{"compound": "Y₃Mg₃Pd₂Ga", "space_group": "P-62m, hexagonal", "method": "DFT-r2SCAN", "DOS at the Fermi level [per eV per atom]": 0.77}
{"compound": "YNi₂Al", "space_group": "Pmmn, orthorhombic", "method": "DFT-r2SCAN", "DOS at the Fermi level [per eV per atom]": 0.61}
{"compound": "BaMg₂NiGa", "space_group": "P4/mmm, tetragonal", "method": "DFT-r2SCAN", "DOS at the Fermi level [per eV per atom]": 0.28}
{"compound": "Pd₃VTe₄", "space_group": "P-43m, cubic", "method": "r2SCAN+rVV10", "DOS at the Fermi level [per eV per atom]": 0.69}
{"compound": "La₁₀NiSi₅", "space_group": "Fmm2, orthorhombic", "method": "DFT-r2SCAN", "DOS at the Fermi level [per eV per atom]": 0.65}
{"compound": "Pt4In", "space_group": "I4/m", "method": "DFT-r2SCAN", "DOS at the Fermi level [per eV per atom]": 0.87}
{"compound": "TiNb₂O₆", "space_group": "C2, monoclinic", "method": "r2SCAN+U", "DOS at the Fermi level [per eV per atom]": 0.23}
{"compound": "Zr8S3", "space_group": "C2/m", "method": "DFT-r2SCAN", "DOS at the Fermi level [per eV per atom]": 0.79}
{"compound": "Ag₃AuF₁₂", "space_group": "P-1, triclinic", "method": "DFT-r2SCAN", "DOS at the Fermi level [per eV per atom]": 0.073}
{"compound": "NiCu₂P", "space_group": "R3m, rhombohedral", "method": "DFT-r2SCAN", "DOS at the Fermi level [per eV per atom]": 0.42}
{"compound": "Cu₅In", "space_group": "P-62m, hexagonal", "method": "DFT-r2SCAN", "DOS at the Fermi level [per eV per atom]": 0.28}
{"compound": "YSc₂Te", "space_group": "Cmcm, orthorhombic", "method": "r2SCAN+rVV10", "DOS at the Fermi level [per eV per atom]": 0.77}
{"compound": "V₁₂As₇", "space_group": "P-6, hexagonal", "method": "DFT-r2SCAN", "DOS at the Fermi level [per eV per atom]": 0.49}
{"compound": "La₂Pt₃Ga₆", "space_group": "P-62m, hexagonal", "method": "DFT-r2SCAN", "DOS at the Fermi level [per eV per atom]": 0.47}
{"compound": "Ti₂IrAl", "space_group": "F-43m, cubic", "method": "DFT-r2SCAN", "DOS at the Fermi level [per eV per atom]": 0.55}
{"compound": "SrAu₂Ga₃", "space_group": "C2/m, monoclinic", "method": "DFT-r2SCAN", "DOS at the Fermi level [per eV per atom]": 0.38}
{"compound": "LaOsSi", "space_group": "P4/nmm", "method": "DFT-r2SCAN", "DOS at the Fermi level [per eV per atom]": 0.72}
{"compound": "BaPtAgBi₂", "space_group": "P4/nmm, tetragonal", "method": "r2SCAN+rVV10", "DOS at the Fermi level [per eV per atom]": 0.27}
{"compound": "Ca2YPd2", "space_group": "P4/mbm", "method": "DFT-r2SCAN", "DOS at the Fermi level [per eV per atom]": 0.64}
{"compound": "LaCoRhAs₂", "space_group": "P4/nmm, tetragonal", "method": "DFT-r2SCAN", "DOS at the Fermi level [per eV per atom]": 0.51}
{"compound": "La3RuZn", "space_group": "P-1", "method": "DFT-r2SCAN", "DOS at the Fermi level [per eV per atom]": 0.74}
{"compound": "Nb₈Ge", "space_group": "Fmmm, orthorhombic", "method": "DFT-r2SCAN", "DOS at the Fermi level [per eV per atom]": 0.83}
{"compound": "TiMoAl₆", "space_group": "P4/mmm, tetragonal", "method": "DFT-r2SCAN", "DOS at the Fermi level [per eV per atom]": 0.22}
{"compound": "Sc₃CoIr₂Sn₃", "space_group": "P-62m, hexagonal", "method": "DFT-r2SCAN", "DOS at the Fermi level [per eV per atom]": 0.33}